Calculated properties

Crystal, Space group, Case, Functional, Remark, Result
film of tetragonal Ta2Si(211) on W(110) [Im-3m], -, -, r2SCAN+rVV10, -, work of separation 5.70 J/m^2; smallest cross-interface atomic separation 2.44 angstrom; ΔΦ (Ta2Si relative to W) -0.444 eV
TiCrRhZn, F-43m, -, DFT (r2SCAN), -, unscreened Drude plasma energy 1.61 eV; lowest plasmon energy 14.94 eV; solar absorptance of an opaque sample 45 %; visible light transmittance of a 10 nm film 21 %; ⟨ε2^inter⟩ (800–2500 nm) 28
Ca3Ga3Al, C2/m, -, DFT (r2SCAN), -, N(EF) 0.50 per eV per atom
NdCu4P2, Pnnm, -, DFT (r2SCAN), -, Cu–P nearest-neighbor distance 2.29 angstrom; first-neighbor distance r(Cu–Cu) 2.38 angstrom; Nd–P nearest-neighbor distance 2.92 angstrom
Sr2AgBiS4, P2/m, -, r2SCAN+rVV10, -, Ag 4d PDOS per atom integrated over occupied states 9.9; occupied Ag 4d band centre relative to the VBM -2.52 eV; Bi 6s PDOS per atom integrated over occupied states 2.0; occupied Bi 6s band centre relative to the VBM -10.46 eV; Bi 6p PDOS per atom integrated over occupied states 2.1; S 3p PDOS per atom integrated over occupied states 5.1
Sr3Al2Si4, C2/m, -, DFT (r2SCAN), -, ε2 at 0.5 eV excluding the intraband (Drude) term 10; ε2 at 0.75 eV excluding the intraband (Drude) term 7.7; ε2 at 1 eV excluding the intraband (Drude) term 6.5; ε2 at 1.25 eV excluding the intraband (Drude) term 10; ε2 at 1.5 eV excluding the intraband (Drude) term 15; ε2 at 2 eV excluding the intraband (Drude) term 17
MnRh, Cmmm, -, DFT (r2SCAN), -, CIELAB lightness L* 83; a* 0.00; yellowness (b*) 1; CIELAB chroma C* 1
MgZn2Te3, Cc, (010) face, r2SCAN+rVV10, -, surface energy per unit area 0.44 J/m^2
GaAm3O6, Cmc21, -, DFT (r2SCAN), -, absolute value of the spin moment μS at the Am site (SOC included) 5.20 μ_B; total spin magnetic moment with spin-orbit coupling 17.54 μB per formula unit
Rb17Na6InAl8F48, Immm, -, hybrid DFT (HSE06), -, theoretical band gap with SOC 5.42 eV
Si3PON5, P21, -, DFT (r2SCAN), -, density 2.90 g cm⁻³; E_hull (compound itself excluded from the hull) 6 meV per atom; energy of cohesion 5.73 eV per atom
Ruddlesden-Popper Ba2ZrO4, I4/mmm, Ni on Zr's site, r2SCAN with HSE06 band edges, further charges may be stable, "E_ZPL (electron capture, initial charge -1) 2.44 eV; E_rel (e⁻ capture at q = -1) 0.98 eV; ⟨ħω⟩ (e⁻ capture, initial q = -1) 62 meV; lower limit of the Huang-Rhys parameter for electron capture at q = -1 15.6; classical energy barrier to non-radiative electron capture by the defect in charge state -1 0.55 eV; Eem (radiative e⁻ capture, initial charge -1) 1.46 eV"
KAmAsS4, P21/m, -, r2SCAN+rVV10 shifted to the HSE06 gap, -, refractive index nb at 589 nm 1.59; real part of the refractive index at 589 nm with the electric field 8° off the a axis 1.98; n(589 nm) nearly ⊥ ab 2.15
Ta3Mo2Os, P-3m1, "double counting: fixed, bands: r2scan, kelvin: 600", "r2SCAN+DMFT at 600 K with a fixed double counting, paramagnetic", -, gap in the paramagnetic DMFT spectral function 0.0 eV; m*/m_band (DMFT) 1.05; DMFT electronic specific heat coefficient per formula unit 8.8 mJ/(mol K²); DMFT local moment m_loc on long timescales 0.10 μ_B; DMFT instantaneous local magnetic moment 1.671 μ_B
Pmn21 Cu3AsS4(110) on P42/mnm SnO2(100), -, -, r2SCAN+rVV10, -, work of separation 0.442 J/m^2; smallest cross-interface atomic separation 2.04 angstrom; interface dipole potential -0.959 eV
Co2CuIn, P4/mmm, -, hybrid DFT (HSE06), -, total magnetic moment per atom 0.93 μ_B/atom